Within PBE, Na3HfF8 in Cmcm, No. 63 is found to have a unit cell volume (Z = 4) of 776.7 Å³.

Within r2SCAN+rVV10, Na11Si6As5Te22 in C2, No. 5 is found to have a unit-cell volume (Z = 2) of 2630 Å³.

Within r2SCAN+rVV10, silver titanate in C2/c, No. 15 is found to have a conventional cell volume (48 atoms) of 620.2 Å³ and a volume per atom of 12.92 Å³.

Within PBEsol, Ta7Co in Pm-3, No. 200 is found to have a unit cell volume of 135.8 Å³, a number of formula units Z of 1 and a volume per atom of 16.98 Å³.

Sc2Al2GeO8 in C2/m, No. 12 was studied in PBEsol, where its unit cell volume (Z = 2) equals 272.9 Å³.

Sr2Mg2GaSn in Pmc21, No. 26 was studied in PBEsol, where its unit-cell volume equals 332.0 Å³, its number of atoms in the cell equals 12 and its volume per atom equals 27.67 Å³.

Within r2SCAN, UZr3C4 in Cmmm is found to have a unit cell volume (16 atoms) of 218.7 Å³.

ScCu5 in F-43m was studied in r2SCAN, where its cell volume V (24 atoms) equals 316.6 Å³.

AlAsO4 in I41md was studied in r2SCAN+rVV10, where its cell volume equals 213.8 Å³ and its number of formula units Z equals 4.

Nb4SiSb2 in I4/mcm, No. 140 was studied in r2SCAN, where its volume of the unit cell equals 537.3 Å³, its number of formula units Z equals 4 and its volume per atom equals 19.19 Å³.

Cs2TlCl3 in Immm, No. 71 was studied in AM05, where its cell volume V equals 476.8 Å³ and its number of formula units Z equals 2.

Zr3V5Bi in Ama2, No. 40 was studied in r2SCAN, where its volume of the unit cell (72 atoms) equals 1326 Å³.